{"formula": "LaMn2GeN", "sg": "#63", "xc": "r²SCAN", "La 5d orbital occupancy per atom": 1.8, "La 5d-band center vs. VBM (occupied states) [eV]": -3.09, "La 4f orbital occupancy per atom": 0.2, "La 4f-band center vs. VBM (occupied states) [eV]": -2.14, "Mn 3d orbital occupancy per atom": 5.5, "Mn 3d-band center vs. VBM (occupied states) [eV]": -3.16}
{"formula": "Ca5PdZn4", "sg": "#123", "xc": "r²SCAN", "Pd 4d orbital occupancy per atom": 9.7, "normalized first moment of the occupied Pd 4d projected density of states about EF [eV]": -2.78, "Zn 3d orbital occupancy per atom": 10, "normalized first moment of the occupied Zn 3d projected density of states about EF [eV]": -7.19}
{"formula": "Sr2AgGa3Ge4", "sg": "P-4m2", "xc": "r²SCAN", "Ag 4d orbital occupancy per atom": 9.8, "normalized first moment of the occupied Ag 4d projected density of states about EF [eV]": -5.25, "Ga 4s orbital occupancy per atom": 1.2, "normalized first moment of the occupied Ga 4s projected density of states about EF [eV]": -6.99, "Ga 4p orbital occupancy per atom": 2.2, "normalized first moment of the occupied Ga 4p projected density of states about EF [eV]": -4.32}
{"formula": "HgAsP", "sg": "#8", "xc": "r2SCAN+rVV10", "P 3p orbital occupancy per atom": 3.6, "normalized first moment of the occupied P 3p projected density of states about EF [eV]": -3.87}
{"formula": "fluorosulfuric acid", "sg": "#19", "xc": "r2SCAN+rVV10", "H 1s orbital occupancy per atom": 0.4, "H 1s-band center vs. VBM (occupied states) [eV]": -8.17, "S 3p orbital occupancy per atom": 1.3, "S 3p-band center vs. VBM (occupied states) [eV]": -5.96, "O 2p orbital occupancy per atom": 4.8, "O 2p-band center vs. VBM (occupied states) [eV]": -2.47}
{"formula": "Am2Ti3O8", "sg": "#12", "xc": "r2SCAN+U", "O 2p orbital occupancy per atom": 4.9, "normalized first moment of the occupied O 2p projected density of states about EF [eV]": -5.53}
{"formula": "La2Al4O9", "sg": "Pbam", "xc": "r²SCAN", "La 5d orbital occupancy per atom": 1.1, "La 5d-band center vs. VBM (occupied states) [eV]": -2.64, "La 4f orbital occupancy per atom": 0.2, "La 4f-band center vs. VBM (occupied states) [eV]": -1.66, "Al 3p orbital occupancy per atom": 0.7, "Al 3p-band center vs. VBM (occupied states) [eV]": -3.32}
{"formula": "NiGaCrO4", "sg": "#91", "xc": "r2SCAN+U", "Cr 3d orbital occupancy per atom": 4.1, "Cr 3d-band center vs. VBM (occupied states) [eV]": -2.13, "O 2p orbital occupancy per atom": 5.1, "O 2p-band center vs. VBM (occupied states) [eV]": -3.53}
{"formula": "CuUCl6", "sg": "#12", "xc": "r2SCAN+U+rVV10", "Cu 3d orbital occupancy per atom": 9.8, "Cu 3d-band center vs. VBM (occupied states) [eV]": -1.57, "U 6d orbital occupancy per atom": 2.4, "U 5f orbital occupancy per atom": 2.7, "U 5f-band center vs. VBM (occupied states) [eV]": -1.67, "Cl 3p orbital occupancy per atom": 5.2}
{"formula": "C18H26Mo4N6O14", "sg": "P-1", "xc": "r2SCAN+rVV10", "C 2p orbital occupancy per atom": 2.8, "C 2p-band center vs. VBM (occupied states) [eV]": -3.92, "O 2p orbital occupancy per atom": 4.7, "O 2p-band center vs. VBM (occupied states) [eV]": -2.63}
{"formula": "ErCrB4", "sg": "Pbam", "xc": "r²SCAN", "Er 5d orbital occupancy per atom": 2.1, "normalized first moment of the occupied Er 5d projected density of states about EF [eV]": -4.15, "Cr 3d orbital occupancy per atom": 4.9, "normalized first moment of the occupied Cr 3d projected density of states about EF [eV]": -2.64, "B 2p orbital occupancy per atom": 2.5, "normalized first moment of the occupied B 2p projected density of states about EF [eV]": -4.49}
{"formula": "Mn2Pu3N6", "sg": "#139", "xc": "r²SCAN", "N 2p orbital occupancy per atom": 3.9, "normalized first moment of the occupied N 2p projected density of states about EF [eV]": -3.83}
{"formula": "Ca2Pt4InGe3", "sg": "#115", "xc": "r²SCAN", "Pt 5d orbital occupancy per atom": 9.1, "normalized first moment of the occupied Pt 5d projected density of states about EF [eV]": -3.74, "In 5s orbital occupancy per atom": 1.2, "normalized first moment of the occupied In 5s projected density of states about EF [eV]": -6.16, "In 5p orbital occupancy per atom": 2.2, "normalized first moment of the occupied In 5p projected density of states about EF [eV]": -3.83}
{"formula": "W2CrB2", "sg": "#127", "xc": "r²SCAN", "W 5d orbital occupancy per atom": 4.9, "normalized first moment of the occupied W 5d projected density of states about EF [eV]": -4.19, "Cr 3d orbital occupancy per atom": 5.1, "normalized first moment of the occupied Cr 3d projected density of states about EF [eV]": -2.65, "B 2p orbital occupancy per atom": 2.6, "normalized first moment of the occupied B 2p projected density of states about EF [eV]": -5.26}
{"formula": "Sr2In17", "sg": "#166", "xc": "r²SCAN", "In 5s orbital occupancy per atom": 1.2, "normalized first moment of the occupied In 5s projected density of states about EF [eV]": -5.12, "In 5p orbital occupancy per atom": 1.9, "normalized first moment of the occupied In 5p projected density of states about EF [eV]": -3.03}
{"formula": "TlHP2O6", "sg": "#2", "xc": "r²SCAN", "Tl 6s orbital occupancy per atom": 1.9, "Tl 6s-band center vs. VBM (occupied states) [eV]": -1.95, "Tl 6p orbital occupancy per atom": 0.4, "Tl 6p-band center vs. VBM (occupied states) [eV]": -2.96, "H 1s orbital occupancy per atom": 0.4, "H 1s-band center vs. VBM (occupied states) [eV]": -8.34}
{"formula": "KGaAs2O7", "sg": "P-1", "xc": "r²SCAN", "As 4s orbital occupancy per atom": 0.6, "As 4s-band center vs. VBM (occupied states) [eV]": -8.52, "As 4p orbital occupancy per atom": 1.2, "As 4p-band center vs. VBM (occupied states) [eV]": -4.55, "O 2p orbital occupancy per atom": 5.0, "O 2p-band center vs. VBM (occupied states) [eV]": -2.17}
{"formula": "Sc10Ga3As3", "sg": "#189", "xc": "r²SCAN", "Sc 3d orbital occupancy per atom": 1.8, "normalized first moment of the occupied Sc 3d projected density of states about EF [eV]": -1.61, "Ga 4s orbital occupancy per atom": 1.3, "normalized first moment of the occupied Ga 4s projected density of states about EF [eV]": -6.34, "Ga 4p orbital occupancy per atom": 2.8, "normalized first moment of the occupied Ga 4p projected density of states about EF [eV]": -1.68}
{"formula": "Ba2CdSe3", "sg": "#62", "xc": "r2SCAN+rVV10", "Ba 5p orbital occupancy per atom": 6.0, "Ba 5p-band center vs. VBM (occupied states) [eV]": -12.32, "Cd 4d orbital occupancy per atom": 10, "Cd 4d-band center vs. VBM (occupied states) [eV]": -7.96, "Se 4p orbital occupancy per atom": 5.3, "Se 4p-band center vs. VBM (occupied states) [eV]": -1.39}
{"formula": "LaYPdAg", "sg": "#38", "xc": "r²SCAN", "Pd 4d orbital occupancy per atom": 9.3, "normalized first moment of the occupied Pd 4d projected density of states about EF [eV]": -3.26, "Ag 4d orbital occupancy per atom": 9.7, "normalized first moment of the occupied Ag 4d projected density of states about EF [eV]": -5.58}
{"formula": "Ba2AuAs3", "sg": "#69", "xc": "r2SCAN+rVV10", "As 4p orbital occupancy per atom": 4.1, "normalized first moment of the occupied As 4p projected density of states about EF [eV]": -2.77}
{"formula": "sodium nitride", "sg": "#62", "xc": "r²SCAN", "N 2p orbital occupancy per atom": 4.6, "normalized first moment of the occupied N 2p projected density of states about EF [eV]": -0.58}
{"formula": "ScFe6Ge6", "sg": "#191", "xc": "r²SCAN", "Sc 3d orbital occupancy per atom": 2.1, "normalized first moment of the occupied Sc 3d projected density of states about EF [eV]": -2.50, "Fe 3d orbital occupancy per atom": 6.8, "normalized first moment of the occupied Fe 3d projected density of states about EF [eV]": -2.97, "Ge 4s orbital occupancy per atom": 1.5, "normalized first moment of the occupied Ge 4s projected density of states about EF [eV]": -9.41}
{"formula": "C4H8CaO10P2", "sg": "#13", "xc": "r2SCAN+rVV10", "H 1s orbital occupancy per atom": 0.5, "H 1s-band center vs. VBM (occupied states) [eV]": -5.53, "C 2p orbital occupancy per atom": 2.5, "C 2p-band center vs. VBM (occupied states) [eV]": -4.40, "P 3p orbital occupancy per atom": 1.3, "P 3p-band center vs. VBM (occupied states) [eV]": -5.01}
{"formula": "Sc2Co4GaGe3", "sg": "#115", "xc": "r²SCAN", "Sc 3d orbital occupancy per atom": 1.8, "normalized first moment of the occupied Sc 3d projected density of states about EF [eV]": -2.16, "Co 3d orbital occupancy per atom": 8.0, "normalized first moment of the occupied Co 3d projected density of states about EF [eV]": -1.66, "Ga 4s orbital occupancy per atom": 1.2, "normalized first moment of the occupied Ga 4s projected density of states about EF [eV]": -7.08}
{"formula": "Sc5Cu4Ga", "sg": "#123", "xc": "r²SCAN", "Ga 4p orbital occupancy per atom": 2.6, "normalized first moment of the occupied Ga 4p projected density of states about EF [eV]": -2.46}
{"formula": "CaCuIn2", "sg": "#63", "xc": "r²SCAN", "Cu 3d orbital occupancy per atom": 9.7, "normalized first moment of the occupied Cu 3d projected density of states about EF [eV]": -3.31, "In 5s orbital occupancy per atom": 1.3, "normalized first moment of the occupied In 5s projected density of states about EF [eV]": -5.72, "In 5p orbital occupancy per atom": 2.6, "normalized first moment of the occupied In 5p projected density of states about EF [eV]": -2.73}
{"formula": "La4Ni3Au", "sg": "#25", "xc": "r²SCAN", "Au 5d orbital occupancy per atom": 9.5, "normalized first moment of the occupied Au 5d projected density of states about EF [eV]": -5.30}
{"formula": "Rb6IF12", "sg": "#148", "xc": "r²SCAN", "Rb 4p orbital occupancy per atom": 6.0, "Rb 4p-band center vs. VBM (occupied states) [eV]": -7.34, "I 5p orbital occupancy per atom": 1.7, "I 5p-band center vs. VBM (occupied states) [eV]": -7.05, "F 2p orbital occupancy per atom": 5.6, "F 2p-band center vs. VBM (occupied states) [eV]": -2.04}
{"formula": "La2RuAgZn", "sg": "#11", "xc": "r²SCAN", "La 5d orbital occupancy per atom": 2.3, "normalized first moment of the occupied La 5d projected density of states about EF [eV]": -1.95, "La 4f orbital occupancy per atom": 0.2, "normalized first moment of the occupied La 4f projected density of states about EF [eV]": -1.61, "Ru 4d orbital occupancy per atom": 7.4, "normalized first moment of the occupied Ru 4d projected density of states about EF [eV]": -2.01}
{"formula": "Cr2ZrTaO8", "sg": "Cmmm", "xc": "r2SCAN+U", "Cr 3d orbital occupancy per atom": 4.0, "normalized first moment of the occupied Cr 3d projected density of states about EF [eV]": -2.69, "Zr 4d orbital occupancy per atom": 1.7, "normalized first moment of the occupied Zr 4d projected density of states about EF [eV]": -4.32, "Ta 5d orbital occupancy per atom": 2.3, "normalized first moment of the occupied Ta 5d projected density of states about EF [eV]": -4.77}
{"formula": "Ba3Sr4Ag2", "sg": "C2/m", "xc": "r²SCAN", "Ba 5p orbital occupancy per atom": 6.0, "normalized first moment of the occupied Ba 5p projected density of states about EF [eV]": -14.76, "Ag 4d orbital occupancy per atom": 9.9, "normalized first moment of the occupied Ag 4d projected density of states about EF [eV]": -5.09}